Computed values

- Ca2GeTe4 (Pnma): r²SCAN+rVV10 shifted to the HSE06 gap calculated blueshift of the absorption onset from the bandgap 0.52 eV, lowest photon energy with direct absorption coefficient α_dir ≥ 10 μm⁻¹ 2.42 eV, α_direct at λ = 589 nm 2.8 per μm, theoretical maximum power conversion efficiency of a 0.5 μm thick solar cell from direct absorption 16.4 %
- PbRbCsBr4 (I4mm): r²SCAN shifted to the HSE06 gap + spin-orbit coupling calculated blueshift of the absorption onset from the bandgap 0.00 eV, lowest photon energy with direct absorption coefficient α_dir ≥ 10 μm⁻¹ 3.21 eV, α_direct at λ = 589 nm 4.5 per μm, theoretical maximum power conversion efficiency of a 0.5 μm thick solar cell from direct absorption 24.7 %
- ErZnAsO (P4/nmm): r²SCAN shifted to the HSE06 gap (remark: 4f levels left out) calculated blueshift of the absorption onset from the bandgap 0.64 eV, lowest photon energy with direct absorption coefficient α_dir ≥ 10 μm⁻¹ 2.89 eV, α_direct at λ = 589 nm 0.074 per μm, theoretical maximum power conversion efficiency of a 0.5 μm thick solar cell from direct absorption 10.7 %
- LuTeBr (Pmmn): r²SCAN+rVV10 shifted to the HSE06 gap calculated blueshift of the absorption onset from the bandgap 1.04 eV, lowest photon energy with direct absorption coefficient α_dir ≥ 10 μm⁻¹ 3.17 eV, α_direct at λ = 589 nm 0.00 per μm, theoretical maximum power conversion efficiency of a 0.5 μm thick solar cell from direct absorption 3.6 %
- Bi2Mn2Ca (P-3m1): r²SCAN+rVV10 shifted to the HSE06 gap calculated blueshift of the absorption onset from the bandgap 0.34 eV, lowest photon energy with direct absorption coefficient α_dir ≥ 10 μm⁻¹ 1.72 eV, α_direct at λ = 589 nm 21 per μm, theoretical maximum power conversion efficiency of a 0.5 μm thick solar cell from direct absorption 21.1 %
- Ba3Ga2As4 (C2/c): r²SCAN+rVV10 shifted to the HSE06 gap calculated blueshift of the absorption onset from the bandgap 0.35 eV, lowest photon energy with direct absorption coefficient α_dir ≥ 10 μm⁻¹ 2.02 eV, α_direct at λ = 589 nm 16 per μm, theoretical maximum power conversion efficiency of a 0.5 μm thick solar cell from direct absorption 25.2 %
- AlInCa2Se5 (Cmc2_1): r²SCAN+rVV10 shifted to the HSE06 gap calculated blueshift of the absorption onset from the bandgap 0.18 eV, lowest photon energy with direct absorption coefficient α_dir ≥ 10 μm⁻¹ 2.77 eV, α_direct at λ = 589 nm 0.00 per μm, theoretical maximum power conversion efficiency of a 0.5 μm thick solar cell from direct absorption 14.5 %
- Ca4GeBr4 (C2/m): r²SCAN+rVV10 shifted to the HSE06 gap calculated blueshift of the absorption onset from the bandgap 0.12 eV, lowest photon energy with direct absorption coefficient α_dir ≥ 10 μm⁻¹ 2.20 eV, α_direct at λ = 589 nm 6.1 per μm, theoretical maximum power conversion efficiency of a 0.5 μm thick solar cell from direct absorption 26.5 %